Compound & Space group & Theory & Remark & Result \\
\hline
Bi₃AlS₆ & #36 & r²SCAN and r²SCAN+rVV10 & signs depend on the cell's orientation & Pockels tensor component r42 (electronic part) -1.01 pm/V; Pockels tensor component r23 (electronic part) -1.02 pm/V; Pockels tensor component r33 (electronic part) 1.24 pm/V; Pockels tensor component r51 (electronic part) -0.84 pm/V; Pockels tensor component r13 (electronic part) -0.80 pm/V \\
ZnBeS₂ & #8 & DFT-r2SCAN & signs depend on the cell's orientation & Pockels tensor component r11 (electronic part) -0.88 pm/V; Pockels tensor component r42 (electronic part) 0.66 pm/V; Pockels tensor component r31 (electronic part) 0.53 pm/V; Pockels tensor component r33 (electronic part) -0.49 pm/V; Pockels tensor component r23 (electronic part) 0.68 pm/V; Pockels tensor component r53 (electronic part) 0.54 pm/V \\
InAsS₄ & #82 & r²SCAN and r²SCAN+rVV10 & signs depend on the cell's orientation & Pockels tensor component r41 (electronic part) 4.07 pm/V; Pockels tensor component r63 (electronic part) 4.30 pm/V; Pockels tensor component r51 (electronic part) 2.69 pm/V; Pockels tensor component r13 (electronic part) 2.85 pm/V \\